Calculations on Zr2TaTe6 (#12) with r²SCAN+rVV10 yield a states at Fermi level with spin-orbit coupling of 0.41 per eV per atom. Calculations on Ir2TiIn (#139) with r2SCAN meta-GGA yield a states at Fermi level with spin-orbit coupling of 0.28 per eV per atom. With r2SCAN meta-GGA, we obtain for Fe2HfSn (#225) a states at Fermi level with spin-orbit coupling of 0.57 per eV per atom. With r2SCAN meta-GGA, we obtain for HfPt4Zn2Ga (#123) a states at Fermi level with spin-orbit coupling of 0.25 per eV per atom.